With r²SCAN, we obtain for tetragonal Ru3Hf2Zr [#123] a cell volume V of 102.0 Å³ and a number of atoms in the cell of 6.
Calculations on trigonal Zn2CdSe3 [#156] with LDA yield a cell volume V of 139.4 Å³ and a number of formula units Z of 1.
Calculations on rhombohedral Ni3PtCo2 [#166] with r²SCAN yield a cell volume V (hexagonal axes, Z = 6) of 415.6 Å³.
Calculations on La6CBi2N [Fm-3m] with r²SCAN+rVV10 yield a cell volume V of 1090 Å³, a number of formula units Z of 4 and a volume per atom of 27.26 Å³.
Calculations on rhombohedral Zr3N4 [#166] with PBEsol yield a cell volume V (hexagonal axes, 21 atoms) of 252.8 Å³ and a volume per atom of 12.04 Å³.
With r²SCAN, we obtain for tetragonal AgAuZr4 [#123] a cell volume V of 127.3 Å³ and a number of formula units Z of 1.
Calculations on tetragonal AgNi3Ti8 [#123] with HSE12s yield a cell volume V of 180.7 Å³ and a number of atoms in the cell of 12.
Calculations on tetragonal Ru2MnNb [#123] with r²SCAN yield a cell volume V of 59.48 Å³ and a number of formula units Z of 1.
With PBEsol, we obtain for monoclinic Al3GaAs2PSb [#8] a cell volume V (16 atoms) of 377.7 Å³.
Calculations on SrCuInSe3 [P21/m] with r²SCAN yield a cell volume V (Z = 2) of 295.9 Å³ and a volume per atom of 24.66 Å³.
With SevenNet-l3i5 (machine-learned potential), we obtain for monoclinic Ni4Ti2Hf2Si3Ge [#8] a cell volume V (24 atoms) of 368.2 Å³ and a volume per atom of 15.34 Å³.
With HSE06+D3, we obtain for C8H10N14O4 [P-1] a cell volume V (36 atoms) of 358.6 Å³.
Calculations on In3PSb2 [I-4m2] with HSE06 yield a cell volume V (Z = 2) of 380.5 Å³ and a volume per atom of 31.71 Å³.
Calculations on cubic SnSc3N [#221] with r²SCAN yield a cell volume V of 87.80 Å³, a number of formula units Z of 1 and a volume per atom of 17.56 Å³.
With PBEsol, we obtain for beta-Zr [Im-3m] a cell volume V (2 atoms) of 43.60 Å³.
With PBEsol, we obtain for Sc2Se3 [Fddd] a cell volume V (80 atoms) of 1854 Å³ and a volume per atom of 23.17 Å³.
Calculations on CrBr2 [P21/c] with r²SCAN+rVV10 yield a cell volume V (6 atoms) of 156.5 Å³ and a volume per atom of 26.09 Å³.
With PET-OMAD-S (machine-learned potential), we obtain for tetragonal IrSr2H5 [#107] a cell volume V (16 atoms) of 213.7 Å³ and a volume per atom of 13.36 Å³.
Calculations on Ba3Nb2O7 [I4/mmm] with HSE06 yield a cell volume V (24 atoms) of 358.6 Å³ and a volume per atom of 14.94 Å³.
With PET-OMat-S (machine-learned potential), we obtain for tetragonal PbBeMgGeP4 [#82] a cell volume V of 350.0 Å³ and a number of formula units Z of 2.
Calculations on monoclinic Y4O5 [#5] with r²SCAN yield a cell volume V (Z = 8) of 1205 Å³.
With PBEsol, we obtain for orthorhombic VTaGe2Si2 [#38] a cell volume V (Z = 2) of 172.3 Å³.
Calculations on monoclinic PtNb3Ta [#8] with PBEsol yield a cell volume V of 168.7 Å³, a number of atoms in the cell of 10 and a volume per atom of 16.87 Å³.
Calculations on CdS [P63/mmc] with PBE+D3(BJ) yield a cell volume V (4 atoms) of 80.69 Å³.